DFT results

| Crystal | Space group | Theory | Shear modulus of elasticity [GPa] | Modulus of elasticity in tension [GPa] | Poisson's ratio ν | Density ρ [g cm⁻³] | Modulus of hydrostatic compression [GPa] | Universal anisotropy factor AU |
|---|---|---|---|---|---|---|---|---|
| ordered Hf1.5Zr0.5Ni | Fmm2, orthorhombic | r2SCAN | 24.3 | 68.8 | 0.42 | 11.5 | 134 | 1.9 |